Cu2Sb-type MnAlGe [P4/nmm] was studied in PBEsol+DMFT, where its largest lasting moment of a d shell in the paramagnet equals 2.113 μB and its largest instantaneous moment of a d shell equals 2.687 μB.

Within r2SCAN+rVV10, EuRuB [P4/nmm, #129] is found to have a states at the Fermi level per eV per atom of its element (Eu 5d) of 0.37, a states at the Fermi level per eV per atom of its element (Eu 4f) of 0.57, a states at the Fermi level per eV per atom of its element (Ru 4d) of 0.72 and a states at the Fermi level per eV per atom of its element (B 2p) of 0.16.

A Te vacancy (V_Te) in Bi2GeTe4 [R-3m, #166] (Wyckoff position 6c at (0, 0, 0.13), growth conditions giving the defect its lowest formation energy) was studied in r2SCAN+rVV10 with HSE06 band edges (remark: further charges may be stable), where its formation energy with Fermi level at valence band top (charge +2) equals 0.49 eV, its formation energy with Fermi level at valence band top (charge +1) equals 1.21 eV, its formation energy with Fermi level at valence band top (charge 0) equals 1.60 eV, its formation energy with Fermi level at valence band top (charge -1) equals 2.35 eV and its formation energy with Fermi level at valence band top (charge -2) equals 2.67 eV.

Ba2Cu2NiF12 [P-1, #2] was studied in r2SCAN+U, where its formation energy equals -2.7 eV per atom.

β-vanadium oxyphosphate was studied in DFT-r2SCAN, where its formation energy equals -2.4 eV per atom. As measured, VO(PO4) (phase not stated) has a formation enthalpy of -1658.5 kJ/mol (298 K).

Within DFT-r2SCAN, dilute-limit Al incorporation in rock-salt zirconium mononitride [Fm-3m, #225] (remark: it replaces Zr) is found to have a heat of solution at saturation of 1.74 eV and a change of volume of -5.8 Å³ per solute atom.

Cs7Au5O2 [Immm] was studied in DFT-r2SCAN, where its rms displacement at 298 K (Cs, a) equals 0.189 Å, its rms displacement at 298 K (Cs, b) equals 0.178 Å, its rms displacement at 298 K (Cs, c) equals 0.193 Å, its rms displacement at 298 K (Au, a) equals 0.239 Å, its rms displacement at 298 K (Au, b) equals 0.184 Å and its rms displacement at 298 K (Au, c) equals 0.211 Å.

Y6NiPd2 [P21/c] was studied in DFT-r2SCAN, where its nearest neighbours (Y–Ni) equals 2.65 Å and its nearest neighbours (Y–Pd) equals 2.85 Å.

NpAm6O12 [R-3, #148] was studied in DFT-r2SCAN, where its rms displacement along one axis at 298 K (Np) equals 0.056 Å, its rms displacement along one axis at 298 K (Am) equals 0.065 Å and its rms displacement along one axis at 298 K (O) equals 0.086 Å.

Cu2MgMn4(PO4)6 [P1, #1] was studied in r2SCAN+U, where its bulk modulus equals 89 GPa.

Within DFT-r2SCAN, Ca2Pt3AgAl4 [P-4m2, #115] (remark: metallic, and in good metals electrons carry most of the heat) is found to have a bulk over shear modulus of 4.65, a longitudinal sound speed of 4.15 km/s, a transverse sound speed of 1.70 km/s, a mean sound speed of 1.92 km/s, a Debye temperature of 214 K and a minimum lattice thermal conductivity of 0.59 W/(m K).

Sr2AgPuO6 [C2/m, #12] was studied in r2SCAN+U, where its energy above hull equals 59 meV/atom and its density equals 6.88 g/cm³.

Li2CeF6 [P-31m, #162] was studied in r2SCAN shifted to the HSE06 gap, where its onset of direct absorption at 1 per μm equals 5.29 eV, its calculated onset above band gap equals 0.18 eV, its onset of direct absorption at 10 per μm equals 5.52 eV, its direct absorption at 589 nm equals 0.00 per μm and its efficiency of an ideal solar cell 0.5 μm thick by direct absorption equals 0.0 %.

Ca2GaAlO5 [Ima2, #46] was studied in r2SCAN shifted to the HSE06 gap, where its refractive index at long wavelengths equals 1.80, its electronic permittivity equals 3.24, its refractive index at 589 nm equals 1.82, its birefringence at long wavelengths equals 0.050, its birefringence at 589 nm equals 0.053 and its Abbe number equals 49.

Within r2SCAN with HSE06 band edges, Be on Al's site in AlN [Fm-3m] (remark: further charges may be stable) is found to have a transition level above valence band (0/-1) of 0.31 eV and a transition level below conduction band (0/-1) of 5.75 eV.

Sr2Co(SeO3)2Cl2 [P21/c] was studied in r2SCAN+U, where its net magnetic moment equals 0.0 μB per atom.

BiF3 (bismuth fluoride) [P63/mmc, #194] was studied in r2SCAN shifted to the HSE06 gap, where its refractive index at 589 nm (across c) equals 1.90 and its refractive index at 589 nm (along c) equals 1.93. Experiment gives BiF3 (cubic, Fm-3m) a refractive index of 1.74 (at 589 nm).

Within DFT-r2SCAN, Sc2FeCu [P4/mmm, #123] is found to have a magnetisation of 0.22 T and a spin polarisation at Fermi level of -38 %.

Within TM, Pd9NiAg2 [P4/mmm, #123] (-1% (001) biaxial strain) is found to have a density of states within about 0.4 eV of the Fermi level of 1.139 states/eV per atom and a spin polarisation near the Fermi level of -22.32 %.

Within DFT-r2SCAN, KPr(SO4)2 [P-1, #2] (300 K) is found to have a lattice thermal conductivity of 1.2 W/(m K), an isotopically pure lattice thermal conductivity of 1.2 W/(m K), a lattice thermal conductivity in 100 nm grains of 1.1 W/(m K), a lattice thermal diffusivity of 0.58 mm²/s, an isochoric heat capacity of 2.07 MJ/(m³ K) and a heat capacity weighted anharmonic linewidth percent of frequency of 3.6.

Within DFT-r2SCAN, dilute-limit Si incorporation in Fe4Pt [I4/m, #87] (remark: it replaces Fe; with a chemical potential of -0.06 eV for the replaced atom) is found to have a heat of solution from its element of -0.34 eV.

SiO2-PbO glass (48 mol% SiO2, balance PbO) was studied in r2SCAN+rVV10 (remark: a learned potential made the glass), where its density equals 5.92 g/cm³.

SrBi4Cu3O12 [Im-3, #204] was studied in r2SCAN+U, where its field gradient Vzz (Sr) equals 0.00 ×10²¹ V/m², its field gradient Vzz (Bi) equals -2.78 ×10²¹ V/m², its field gradient's asymmetry (Bi) equals 0.00, its quadrupole coupling size (Bi) equals 28.3 MHz, its highest NQR line (Bi) equals 4.72 MHz and its field gradient Vzz (Cu) equals -6.94 ×10²¹ V/m².

C13H14FNO2S2Si [P-1, #2] was studied in r2SCAN+rVV10, where its mean Bader charge (N) equals -1.23 e, its mean Bader charge (Si) equals 2.96 e, its mean Bader charge (O) equals -1.36 e and its mean Bader charge (S) equals 1.52 e.

Within r2SCAN+rVV10 with HSE06 band edges, interstitial O in Pb2Ti3O8 [C2/m] (in the growth that favours it most) (remark: further charges may be stable) is found to have a formation energy with Fermi level in mid gap of 0.90 eV.

Within DFT-HSE06, a neutral Pd vacancy (V_Pd) in Cs2PdHgBr6 [I4/mmm, #139] (cell size N_atoms = 40) (remark: doubtful: a hybrid seldom loses a moment, so this one has probably kept a false state from its start) is found to have a calculated widest gap near the Fermi level of 0.989 eV, a net spin moment of the cell of 0.000 μB and a largest spin moment on one atom of 0.000 μB.

Within DFT-r2SCAN, the (001) face of Sc2Mg2Ag2AuZn [P-4m2, #115] (outermost layer ScMg, subsurface AgZn) is found to have a work function of 3.5 eV.

Within DFT-r2SCAN, Eu5Ru2O12 [C2/m, #12] (remark: may be too low, without LO-TO splitting) is found to have a highest phonon frequency of 668 cm-1.

Within r2SCAN+rVV10, AuAlTe2 [P-1, #2] is found to have an energy above hull of 68 meV/atom, a cohesive energy of 3.42 eV/atom, a density of 6.88 g/cm³ and a formation energy with spin-orbit coupling of -0.271 eV/atom.

Within DFT-r2SCAN, V5Mn4Co [P4/mmm, #123] is found to have a unscreened plasma energy of free electrons of 3.50 eV, a least unscreened plasma energy over polarisations of 2.60 eV, a lowest plasmon of 15.85 eV, a sunlight absorbed by an opaque piece of 44 %, a daylight through a 10 nm film of 21 % and a width of hyperbolic range of 0.00 eV.

YMg2Au2 [P21/m] was studied in DFT-r2SCAN, where its width of hyperbolic range equals 0.00 eV and its mean interband ε2 from 800 to 2500 nm equals 43.

TiV3N4 [Pm-3m, #221] was studied in DFT-r2SCAN, where its permittivity at 633 nm (ε1) equals -6.1 and its permittivity at 633 nm (ε2) equals 23.